Calculations on Zr10Si3Sb3 (P-62m) with r²SCAN yield a unit cell volume of 334.1 Å³ and a number of formula units Z of 1. Calculations on chalcopyrite ZnGeP2 (I-42d) with r²SCAN yield a cell volume V of 318.7 Å³ and a number of formula units Z of 4. With EAM (force field), we obtain for Ta3FeNi (Cmme) a unit cell volume of 601.0 Å³, a number of formula units Z of 8 and a volume per atom of 15.03 Å³. Calculations on Sn2GeSe6 (P-31m) with LDA yield a cell volume V of 217.2 Å³ and a number of atoms in the cell of 9.